formula	symmetry	system	functional	result	experiment
Rb2Mg3GeP4	C222	-	r2SCAN+rVV10	cell volume per atom 25.2 Å^3/atom	-
anti-Ruddlesden-Popper Ca4Sb2O	I4/mmm	-	r2SCAN+rVV10	D_calc 3.95 g/cm3; formation energy with respect to competing phases -74 meV atom⁻¹; cohesive energy 4.35 eV atom⁻¹	-
D022 niobium trialuminide	-	+2% uniaxial strain along [110]	GGA-PBEsol	a-axis length 3.859 angstrom; length of lattice vector c 8.541 angstrom; D_calc 4.541 g/cm3; mean nearest-neighbour distance 2.699 angstrom; minimum first-shell distance around Al 2.699 angstrom; longest Al bond length in the first coordination shell 2.878 angstrom	unstrained NbAl3 (I4/mmm): a = 3.841, c = 8.641 Å; unstrained NbAl3 (tetragonal, I4/mmm): density = 4.46 g/cm³ (theoretical density)
NaMnBi	P4/nmm	-	r²SCAN	highest magnetic moment on any atom 4.27 μB; saturation magnetization 0.00 T; E(lowest non-FM order) − E(FM) -282 meV per magnetic atom	ordered moment = 4.58 μB (PbFCl type, for Mn, extrapolated to 0 K)
CaPd5	P6/mmm	-	GGA-PBEsol	incompressibility 137 GPa	-
Cs2BeSiO4	C2	-	r2SCAN+rVV10	Debye-averaged speed of sound 2.00 km s⁻¹; highest acoustic velocity v_max over all propagation directions 6.57 km s⁻¹; slowest speed of sound in any crystal direction 0.90 km s⁻¹; longitudinal acoustic impedance of the polycrystalline aggregate 16.7 MRayl; Cahill's glass limit of the phonon thermal conductivity at 300 K 0.61 W/m·K	-
Sr2MgWO6	I4/m	-	r²SCAN	cell volume per atom 12.4 Å^3/atom	-
ThZrN2	R-3m	-	r2SCAN+rVV10	energy width ΔE of the transparent range above the lowest plasmon resonance 0.00 eV; photon-energy span of the hyperbolic band 0.00 eV; CIELAB chroma 49; L* colour parameter 90; a* -11; b* 48	-